## Mn2GeO6 (P-31m, trigonal)
r²SCAN results
volume of the unit cell (9 atoms): 81.00 Å³